When the (101) surface plane of BaCuSF (barium copper sulfur fluoride) in P4/nmm, no. 129 (terminated by S over CuF) is calculated with r2SCAN, the direction-averaged surface stress (tensile positive) is 0.6 N/m. We ran r2SCAN on the (114) surface plane of Ca15Sr in P4/mmm, no. 123 (terminated by Ca15Sr over Ca15Sr) and found that its direction-averaged surface stress (tensile positive) is -0.1 N/m. When the (101) surface plane of Ti4N5 in I4/m, no. 87 (terminated by N over Ti, N and Ti) is calculated with r2SCAN, the direction-averaged surface stress (tensile positive) is -2.5 N/m. When the (100) surface plane of FeB-type CuEu (terminated by Eu over Cu) is calculated with r2SCAN, the direction-averaged surface stress (tensile positive) is 0.8 N/m. When the (0001) surface plane of Zn2Cu2Ca3As4 in P-3m1, no. 164 (terminated by Zn over As) is calculated with r2SCAN, the direction-averaged surface stress (tensile positive) is 0.6 N/m. When the (40-1) surface plane of Nb2MnSe4 in C2/m, no. 12 (terminated by half a layer of Se over half a layer of Mn, half a layer of Nb, half a layer of Se, half a layer of Se, half a layer of Nb, Se, half a layer of Mn, half a layer of Se and Nb) is calculated with r2SCAN, the direction-averaged surface stress (tensile positive) is 0.5 N/m. We ran r2SCAN on the (001) surface plane of B19 PdTi (terminated by Pd over Ti) and found that its direction-averaged surface stress (tensile positive) is 0.7 N/m. We ran r2SCAN on the (0001) surface plane of CsK2ScP2O8 in P-3m1, no. 164 (terminated by half a layer of Cs over O) and found that its direction-averaged surface stress (tensile positive) is 0.2 N/m. When the (100) surface of Sc2(SeO3)(SeO4)(TeO3) in P21/c (ending in half a plane of O over half a plane of O and Te) is calculated with r2SCAN, the direction-averaged surface stress (tensile positive) is 0.6 N/m. We ran r2SCAN on the (01-2) surface plane of VZnO3 in P-1, no. 2 (terminated by 2 O over ZnV, 2 O and VO2) and found that its direction-averaged surface stress (tensile positive) is 0.2 N/m. When the (10-11) surface plane of hexagonal vanadium disilicide (terminated by half a layer of Si over Si) is calculated with r2SCAN, the direction-averaged surface stress (tensile positive) is 2.5 N/m.